1. AlScMgS4 (No. 74): r2SCAN electron density of states mass 0.46 m_e, effective density of conduction states at 300 K 7.8e+18 per cm³, distance to the next conduction band 0.93 eV, hole mass 1.1 m_e, hole density of states mass 2.5 m_e, effective density of valence states at 300 K 9.9e+19 per cm³